{"formula": "I41/amd Sn(110) on Pm-3m NiAl(111), fit 3", "xc": "r²SCAN+rVV10", "work of separation [J/m²]": 2.70, "shortest distance across [Å]": 2.50, "contact potential [eV]": 0.104}
{"formula": "Zn2Cd2KP3", "sg": "R-3m", "xc": "r²SCAN", "field gradient Vzz (K) [×10²¹ V/m²]": -1.30, "field gradient's asymmetry (K)": 0.00, "quadrupole coupling size (K) [MHz]": 1.89, "highest NQR line (K) [MHz]": 0.946, "field gradient Vzz (Cd) [×10²¹ V/m²]": 15.9, "field gradient's asymmetry (Cd)": 0.00}